CuSe2 in C2/m, no. 12 / DFT-r2SCAN / Cu 3d PDOS per atom integrated over occupied states 9.6 / Cu 3d-band center vs. E_F (occupied states) -2.80 eV / Se 4p PDOS per atom integrated over occupied states 4.4 / Se 4p-band center vs. E_F (occupied states) -3.78 eV
LaCo4Ga in P6/mmm, no. 191 / DFT-r2SCAN / Ga 4s PDOS per atom integrated over occupied states 1.3 / Ga 4s-band center vs. E_F (occupied states) -7.07 eV / Ga 4p PDOS per atom integrated over occupied states 2.6 / Ga 4p-band center vs. E_F (occupied states) -3.13 eV
La4N2Te3 in C2/c, no. 15 / r²SCAN+rVV10 / La 5d PDOS per atom integrated over occupied states 1.8 / VBM-referenced center of mass of the occupied La 5d partial DOS -2.40 eV / La 4f PDOS per atom integrated over occupied states 0.2 / VBM-referenced center of mass of the occupied La 4f partial DOS -1.17 eV / N 2p PDOS per atom integrated over occupied states 3.9 / VBM-referenced center of mass of the occupied N 2p partial DOS -1.46 eV
GdPdP in P6_3/mmc, no. 194 / DFT-r2SCAN / P 3p PDOS per atom integrated over occupied states 3.9 / P 3p-band center vs. E_F (occupied states) -3.73 eV
HfCoRhAl in F-43m, no. 216 / DFT-r2SCAN / Hf 5d PDOS per atom integrated over occupied states 3.1 / Hf 5d-band center vs. E_F (occupied states) -3.06 eV / Co 3d PDOS per atom integrated over occupied states 7.8 / Co 3d-band center vs. E_F (occupied states) -2.21 eV / Rh 4d PDOS per atom integrated over occupied states 8.3 / Rh 4d-band center vs. E_F (occupied states) -3.32 eV
SrAu2InAl in P4/nmm / DFT-r2SCAN / Al 3p PDOS per atom integrated over occupied states 2.5 / Al 3p-band center vs. E_F (occupied states) -3.10 eV
Gd3AgSnS7 in P6_3, no. 173 / DFT-r2SCAN / Ag 4d PDOS per atom integrated over occupied states 9.8 / VBM-referenced center of mass of the occupied Ag 4d partial DOS -3.58 eV / Gd 5d PDOS per atom integrated over occupied states 1.8 / Gd 4f PDOS per atom integrated over occupied states 7.1 / VBM-referenced center of mass of the occupied Gd 4f partial DOS -4.70 eV / Sn 5s PDOS per atom integrated over occupied states 1.2
ordered IrGe0.5Si0.5 in Pmn2_1, no. 31 / DFT-r2SCAN / Ir 5d PDOS per atom integrated over occupied states 8.1 / Ir 5d-band center vs. E_F (occupied states) -3.14 eV / Ge 4s PDOS per atom integrated over occupied states 1.4 / Ge 4s-band center vs. E_F (occupied states) -9.45 eV / Ge 4p PDOS per atom integrated over occupied states 2.7 / Ge 4p-band center vs. E_F (occupied states) -4.37 eV
HfTi2Al5 in I4/mmm, no. 139 / DFT-r2SCAN / Hf 5d PDOS per atom integrated over occupied states 3.5 / Hf 5d-band center vs. E_F (occupied states) -2.57 eV / Ti 3d PDOS per atom integrated over occupied states 3.0 / Ti 3d-band center vs. E_F (occupied states) -1.45 eV / Al 3p PDOS per atom integrated over occupied states 2.2 / Al 3p-band center vs. E_F (occupied states) -3.51 eV
Ta3PtN in Cmcm, no. 63 / DFT-r2SCAN / Ta 5d PDOS per atom integrated over occupied states 3.8 / Ta 5d-band center vs. E_F (occupied states) -3.12 eV / Pt 5d PDOS per atom integrated over occupied states 8.8 / Pt 5d-band center vs. E_F (occupied states) -4.46 eV / N 2p PDOS per atom integrated over occupied states 4.1 / N 2p-band center vs. E_F (occupied states) -6.82 eV
CuIrS2 in P1 / DFT-r2SCAN / Cu 3d PDOS per atom integrated over occupied states 9.7 / VBM-referenced center of mass of the occupied Cu 3d partial DOS -2.50 eV / Ir 5d PDOS per atom integrated over occupied states 7.6 / VBM-referenced center of mass of the occupied Ir 5d partial DOS -3.23 eV / S 3p PDOS per atom integrated over occupied states 4.5 / VBM-referenced center of mass of the occupied S 3p partial DOS -4.95 eV
V5Si in Cmmm, no. 65 / DFT-r2SCAN / V 3d PDOS per atom integrated over occupied states 4.0 / V 3d-band center vs. E_F (occupied states) -1.48 eV / Si 3p PDOS per atom integrated over occupied states 3.2 / Si 3p-band center vs. E_F (occupied states) -3.70 eV